Simulation summary

## CuPd(110) coating on Al<sub>2</sub>O<sub>3</sub>(100) (β-gallia type)
r2SCAN+rVV10 results
vertical distance across the interface: 2.40 angstrom

## intermetallic V<sub>2</sub>CrRh (P4/mmm, No. 123)
r²SCAN results
average volume per atom: 13.5 Å³ per atom

## calcium lanthanum yttrium selenide CaLa<sub>2</sub>YSe<sub>4</sub> (P2/m, No. 10)
r2SCAN+rVV10 results
interband ε<sub>2</sub> at 0.5 eV: 44
interband ε<sub>2</sub> at 0.75 eV: 8.8
interband ε<sub>2</sub> at 1 eV: 3.1
interband ε<sub>2</sub> at 1.25 eV: 1.9
interband ε<sub>2</sub> at 1.5 eV: 1.5
interband ε<sub>2</sub> at 2 eV: 3.0

## SrGa2O4 (P21/c), La on Sr's site, site 4e at 0.46 0.74 0.15, in the growth that favours it most
r2SCAN with HSE06 band edges results
formation energy E<sub>f</sub> of the defect with charge +1 for a Fermi level at the top of the valence band: -3.41 eV
formation energy E<sub>f</sub> of the defect with charge 0 for a Fermi level at the top of the valence band: 1.47 eV

## intermetallic Tb<sub>4</sub>Mg<sub>3</sub>Co<sub>2</sub> (P2/m, No. 10)
r²SCAN results
V<sub>zz</sub> at the Co nucleus: 3.33 ×10²¹ V/m²
quadrupole asymmetry parameter for cobalt: 0.79
unsigned quadrupole coupling constant (QCC) of Co: 33.9 MHz
highest pure quadrupole resonance frequency of cobalt: 6.77 MHz

## FeRhO<sub>2</sub>(SO<sub>4</sub>) (P-1, No. 2)
r2SCAN+U+rVV10 results
average volume per atom: 10.7 Å³ per atom

## Mo<sub>0.476</sub>Nb<sub>0.524</sub>Si<sub>2</sub> (P6<sub>2</sub>22, No. 180), disordered solid solution
r²SCAN results
average volume per atom: 13.9 Å³ per atom

## Ag<sub>4</sub>TeO<sub>5</sub> (I4/m, No. 87)
r²SCAN results
bulk modulus B<sub>0</sub>: 93 GPa

## magnesium nickel platinum oxide MgNiPt<sub>2</sub>O<sub>6</sub> (Cmmm, No. 65)
r2SCAN+U results
V<sub>zz</sub> at the Mg nucleus: 2.52 ×10²¹ V/m²
quadrupole asymmetry parameter for magnesium: 0.08
unsigned quadrupole coupling constant (QCC) of Mg: 12.1 MHz
highest pure quadrupole resonance frequency of magnesium: 3.63 MHz
V<sub>zz</sub> at the Ni nucleus: -18.0 ×10²¹ V/m²
quadrupole asymmetry parameter for nickel: 0.03

## Sn2O(CN2) (Pccn), electrons
r2SCAN + SOC results
maximum power factor per unit relaxation time (PF/τ) for Seebeck magnitudes ≥ 100 μV/K at 300 K: 6.0 ×10¹⁰ W/(m K² s)

## cesium potassium molybdenum chloride Cs<sub>2</sub>KMoCl<sub>6</sub> (Fm-3m, No. 225)
r2SCAN+U+rVV10 results
spacing between the uppermost valence band and the next one of like spin: 0.06 eV

## barium chromium tantalum oxide Ba<sub>3</sub>CrTa<sub>2</sub>O<sub>9</sub> (C2/m, No. 12)
r2SCAN+U results
mean Cr spin moment together with the spin it induces in its surroundings: 4 Bohr magnetons

## rutile GeO2 (P42/mnm), holes
r2SCAN + SOC results
thermoelectric power (TEP) at 900 K with doping of 1e+18 per cubic centimetre: 686 uV/K
thermoelectric power (TEP) at 900 K with doping of 1e+19 per cubic centimetre: 488 uV/K
thermoelectric power (TEP) at 900 K with doping of 1e+20 per cubic centimetre: 293 uV/K
thermoelectric power (TEP) at 900 K with doping of 1e+21 per cubic centimetre: 127 uV/K

## Hf4Zr2GaSb2 (Amm2)
PET-MAD-S 1.6 (machine-learned potential) results
bulk modulus B<sub>0</sub>: 109 GPa

## melt-quenched amorphous Ge<sub>21</sub>Sb<sub>13</sub>S<sub>40</sub>Te<sub>26</sub>
r2SCAN+rVV10 results
remark: a learned potential made the glass
density: 4.261 g/cm³
modulus of elasticity: 20.9 GPa
⟨CN⟩: 2.57
average bond length: 2.472 angstrom
E<sub>form</sub>: -0.153 eV/atom

## rubidium lithium neptunium sulfide RbLiNpS<sub>3</sub> (Cmcm, No. 63)
r2SCAN+rVV10 results
maximum local spin magnetic moment μ<sub>spin</sub> within a sphere: 2.93 Bohr magnetons

## Sr3CaTa2O9 (P21/c)
r2SCAN + SOC results
valence-band spin splitting: 0.00 meV
spin-splitting parameter α of the valence band: 0.00 eV Å
conduction band spin-splitting energy: 0.00 meV
spin-splitting strength α in the conduction band: 0.00 eV Å

## barium silver telluride BaAgTe<sub>2</sub> (P4/nmm, No. 129)
r2SCAN+rVV10 results
number of 4d electrons per silver atom in filled states: 9.9
occupied Ag 4d band centre relative to E<sub>F</sub>: -5.54 eV
number of 5p electrons per barium atom in filled states: 6.0
occupied Ba 5p band centre relative to E<sub>F</sub>: -14.43 eV
number of 5s electrons per tellurium atom in filled states: 1.9
occupied Te 5s band centre relative to E<sub>F</sub>: -11.83 eV

## CsRbTl2Cl4 (P2/m)
r2SCAN+rVV10 results
E_above_hull: 40 meV atom⁻¹
crystal binding energy relative to isolated atoms: 3.17 eV/atom
density: 4.54 g/cm³
formation energy E<sub>f</sub> calculated with spin–orbit coupling (SOC): -1.677 eV/atom

## intermetallic Zr<sub>3</sub>Mn<sub>2</sub> (C2/c, No. 15)
r²SCAN results
enthalpy of formation: 0.00 eV/atom

## lithium tantalum fluoride LiTaF<sub>6</sub> (R-3, No. 148), native Li interstitial, at the allowed chemical potentials that minimize its formation energy
r2SCAN with HSE06 band edges results
remark: further charges may be stable
formation energy E<sub>f</sub> of the defect with charge +1 for a Fermi level at the top of the valence band: -6.21 eV
formation energy E<sub>f</sub> of the defect with charge 0 for a Fermi level at the top of the valence band: 1.34 eV

## SnGe<sub>3</sub>Se<sub>4</sub> (P3m1, No. 156)
r2SCAN+rVV10 results
remark: doubtful: it relaxed to a cell whose proportions differ from the given one's by over 8%
average volume per atom: 27.5 Å³ per atom

## LaIrGa5 (P4/mmm)
r²SCAN results
ρλ figure of merit along the worst transport axis: 26.6 ×10⁻¹⁶ Ω m²

## calcium palladium antimonide Ca<sub>2</sub>Pd<sub>9</sub>Sb<sub>4</sub> (P-3m1, No. 164), Y-for-Ca substitution, Y doping level: 25%
r2SCAN+SOC results
D(E) averaged from about 0.4 eV below to about 0.4 eV above E<sub>F</sub>: 0.473 states/eV per atom

## K<sub>2</sub>AgGeCl<sub>5</sub> (Cmc2<sub>1</sub>, No. 36)
r2SCAN+rVV10 results
enthalpy of formation: -1.45 eV/atom

## V4GeAsN2 (P-6m2)
r²SCAN results
avg. Bader vol. (V): 9.1 Å³
avg. Bader vol. (Ge): 19.6 Å³
avg. Bader vol. (As): 18.8 Å³
avg. Bader vol. (N): 10.3 Å³

## calcium aluminum niobium oxide Ca<sub>2</sub>AlNbO<sub>6</sub> (Fm-3m, No. 225)
r²SCAN results
theoretical min. direct gap: 3.474 eV

## magnesium zinc sulfide MgZnS<sub>2</sub> (Pmn2<sub>1</sub>, No. 31), free holes
r2SCAN + SOC results
(S²σ/τ)_max at T = 300 K: 12 ×10¹⁰ W/(m K² s)
(S²σ/τ)_max at T = 600 K: 35 ×10¹⁰ W/(m K² s)
(S²σ/τ)_max at T = 900 K: 55 ×10¹⁰ W/(m K² s)

## amorphous Zr50Ti40Ba10 oxide
r2SCAN+rVV10 results
remark: a learned potential made the glass; this method failed its lab check; its conductivities tend to be low
100 K thermal conductivity by the Allen-Feldman (AF) method: 0.447 W/(m K)
150 K thermal conductivity by the Allen-Feldman (AF) method: 0.634 W/(m K)
200 K thermal conductivity by the Allen-Feldman (AF) method: 0.770 W/(m K)
250 K thermal conductivity by the Allen-Feldman (AF) method: 0.867 W/(m K)
400 K thermal conductivity by the Allen-Feldman (AF) method: 1.02 W/(m K)
500 K thermal conductivity by the Allen-Feldman (AF) method: 1.07 W/(m K)

## CrZn8 (I4/mmm)
r²SCAN results
interband ε<sub>2</sub> at 3 eV: 15
interband ε<sub>2</sub> at 5 eV: 4.5

## SrCaTeSe (R3m), at 600 K
r2SCAN+rVV10 results
κ<sub>L</sub> along a: 2.5 W/(m K)
b-axis lattice thermal conductivity: 2.5 W/(m K)
lattice part of the thermal conductivity along c: 2.8 W/(m K)

## intermetallic PdAu (C2/m, No. 12), Zn-for-Au substitution, 1 of 18 replaced
MS-B86bl results
D(E) averaged from about 0.4 eV below to about 0.4 eV above E<sub>F</sub>: 0.898 states/eV per atom